Simulation summary

compound & space group & theory & remark & total magnetic moment [μB per formula unit] \\
\hline
Hf$_{2}$ZrSi$_{2}$Se & #59 & LDA & - & 0.00 \\
Th-Co-Zn compound Th$_{12}$Co$_{6}$Zn & #204 & r2SCAN & - & 0.00 \\
tantalum chromium sulfide (Ta$_{2}$CrS$_{6}$) & #162 & HSE06+D3(BJ) & - & 2.00 \\
beryllium phosphide (Be$_{3}$P$_{2}$) & #137 & r2SCAN & - & 0.00 \\
actinium bismuth gallium oxide (Ac$_{3}$Bi$_{2}$Ga$_{3}$O$_{12}$) & #230 & r2SCAN & - & 0.00 \\
chromium oxide (Cr$_{2}$O$_{3}$) & #148 & r²SCAN+U & - & 6.0 \\
NiB & Cmcm & PBE & - & 0.00 \\
barium yttrium copper oxide (BaYCuO$_{3}$) & #12 & r2SCAN & - & 0.00 \\
lithium copper chromium fluoride (LiCuCrF$_{6}$) & #5 & r²SCAN+U & - & 2.00 \\
pyrochlore In$_{2}$Ge$_{2}$O$_{7}$ & - & HSE06 & - & 0.00 \\
ZrAu2Al2 & C2/m & r2SCAN & - & 0.00 \\
orthorhombic Sb2Se3 & Pnma & r²SCAN+rVV10 & - & 0.00 \\
CrFe2Ni5 & I4/mmm & LDA (VWN) & doubtful & 5.04 \\
titanium niobium telluride (Ti$_{2}$Nb$_{2}$Te) & #129 & r²SCAN+rVV10 & the magnetic order is undecided & 0.00 \\
CsICl$_{2}$ & #166 & r²SCAN+rVV10 & - & 0.00 \\
magnesium manganese phosphide (MgMn$_{2}$P$_{2}$) & #139 & r2SCAN & - & 3.79 \\
Fe-Rh-In-Pb compound Fe$_{2}$Rh$_{2}$In$_{2}$Pb$_{3}$ & #69 & PBE & - & 0.00 \\
Rh2Cu & P-3m1 & r2SCAN & - & 0.00 \\
bismuth chromium manganese oxide (BiCrMn$_{6}$O$_{12}$) & #8 & r2SCAN & another spin order may be lower & 27.0 \\
Zr-Pt-Au compound ZrPtAu & #107 & r2SCAN & - & 0.00 \\
lead ruthenium oxide (Pb$_{3}$Ru$_{2}$O$_{7}$) & #139 & PBE & doubtful; another spin order may be lower & 1.91 \\
FeF3 & Pm-3m & PBE+U & other calculations of this phase find no net moment & 5.0 \\
CoSiP & #31 & r2SCAN & - & 0.16 \\
nickel selenide (NiSe$_{4}$) & #1 & r²SCAN+rVV10 & the magnetic order is undecided & 0.16 \\
Fe-Pt-Pd compound Fe$_{5}$Pt$_{4}$Pd & #47 & r2SCAN & another spin order may be lower & 17.38 \\
Ba$_{5}$Sb$_{2}$P & #15 & r²SCAN+rVV10 & - & 0.99 \\
Li2TiCrSe4 & P2/m & LDA & - & 3.67 \\
tungsten iron boride (W$_{2}$FeB$_{2}$) & #127 & r2SCAN & - & 0.00 \\
calcium gadolinium telluride (CaGd$_{2}$Te$_{4}$) & #10 & r²SCAN+rVV10 & - & 0.00 \\
manganese molybdenum nitride (MnMoN$_{2}$) & #187 & LDA & - & 0.00 \\
L12 PuAl$_{3}$ & - & HSE06 & not the ground state; doubtful & 5.35 \\
yttrium iridium oxide (Y$_{3}$IrO$_{6}$) & #14 & HSE06 & - & 0.00 \\